DFT results

According to r2SCAN, UCoGe (Pnma) has a distance to the convex hull of 0.0 meV atom⁻¹, an atomization energy per atom of 5.09 eV atom⁻¹, a DOS at the Fermi level of 0.48 per eV per atom, a γ_band of 3.39 mJ/(mol K²), a ρ of 11.6 g/cm^3 and a ΔE_f with SOC of -0.427 eV atom⁻¹. When it is measured, the Sommerfeld coefficient is 57 mJ/(mol K²) (TiNiSi type).

According to r²SCAN+rVV10, ordered SrSnAs₀.₅P₀.₅ (P4mm) has a distance to the convex hull of 3 meV atom⁻¹, an atomization energy per atom of 3.80 eV atom⁻¹, a DOS at the Fermi level of 0.28 per eV per atom, a γ_band of 1.98 mJ/(mol K²), a ρ of 4.95 g/cm^3 and a ΔE_f with SOC of -0.896 eV atom⁻¹.

According to r2SCAN, TiTa₂Nb₂B₆ (Cmmm) has a distance to the convex hull of 14 meV atom⁻¹, an atomization energy per atom of 7.34 eV atom⁻¹, a DOS at the Fermi level of 0.18 per eV per atom, a γ_band of 4.7 mJ/(mol K²), a ρ of 9.43 g/cm^3 and a ΔE_f with SOC of -0.923 eV atom⁻¹.

According to r2SCAN, Rh₃PdIn₄ (R3̄m) has a distance to the convex hull of 24 meV atom⁻¹, an atomization energy per atom of 4.26 eV atom⁻¹, a DOS at the Fermi level of 0.74 per eV per atom, a γ_band of 13.84 mJ/(mol K²) and a ρ of 10.87 g/cm^3.

At the r2SCAN level, Hf₄NiIr₃ (I4/mmm) shows a distance to the convex hull of 75 meV atom⁻¹, an atomization energy per atom of 7.28 eV atom⁻¹, a DOS at the Fermi level of 0.74 per eV per atom, a γ_band of 13.92 mJ/(mol K²), a ρ of 16.26 g/cm^3 and a ΔE_f with SOC of -0.847 eV atom⁻¹.

At the r2SCAN level, FeRhIrAl (F4̄3m) shows a distance to the convex hull of 3 meV atom⁻¹, an atomization energy per atom of 5.89 eV atom⁻¹, a DOS at the Fermi level of 0.53 per eV per atom, a γ_band of 5.00 mJ/(mol K²), a ρ of 11.67 g/cm^3 and a ΔE_f with SOC of -0.669 eV atom⁻¹.

According to r2SCAN, Pd₂Te₂Se (P2₁/m) has a distance to the convex hull of 50 meV atom⁻¹, an atomization energy per atom of 3.36 eV atom⁻¹, a DOS at the Fermi level of 0.47 per eV per atom, a γ_band of 5.55 mJ/(mol K²), a ρ of 7.94 g/cm^3 and a ΔE_f with SOC of -0.302 eV atom⁻¹.

At the r2SCAN level, CeYP₂ (R3̄m) shows a distance to the convex hull of 1 meV atom⁻¹, an atomization energy per atom of 5.53 eV atom⁻¹, a DOS at the Fermi level of 0.78 per eV per atom, a γ_band of 7.32 mJ/(mol K²) and a ρ of 4.96 g/cm^3.